DFT results

Sr$_{3}$PdAs$_{2}$ (No. 62) was studied in r²SCAN+rVV10 shifted to the HSE06 gap, where its calculated absorption onset relative to the band gap equals 0.03 eV, its energy at which direct absorption first reaches 10 per micrometre equals 1.85 eV, its linear absorption coefficient (direct transitions, 589 nm) equals 18 per μm and its η$_{max}$ of an ideal 0.5 μm thick solar cell (direct transitions only) equals 16.9 %.

Within r²SCAN with HSE06 band edges, Sb incorporated on the Ge sublattice (SbGe) in magnesium germanium arsenide (MgGeAs$_{2}$) (No. 122) is found to have a ZPL for capture of a valence-band hole (initial charge state 0) of 1.23 eV, a structural relaxation energy after a defect of charge 0 captures a hole of 0.31 eV, a mean phonon energy ħω for hole capture at q = 0 of 19 meV, a lower bound on the Huang–Rhys factor S for hole capture in charge state 0 of 16.4, a classical barrier for nonradiative hole capture in charge state 0 of 0.68 eV and a luminescence peak if a centre of charge 0 captures a hole radiatively of 0.92 eV.

SrCa$_{2}$Se$_{3}$ (No. 164) was studied in DFT-PBEsol, where its V/N equals 26.7 Å³/atom.

the cubic CoAl$_{2}$O$_{4}$(111)/rhombohedral MgTiO$_{3}$(01$\bar{1}$2) heterojunction was studied in r²SCAN+rVV10 with HSE06 band edges, where its band offset VBM(CoAl$_{2}$O$_{4}$) − VBM(MgTiO$_{3}$) equals 2.39 eV and its band offset CBM(CoAl$_{2}$O$_{4}$) − CBM(MgTiO$_{3}$) equals 2.21 eV.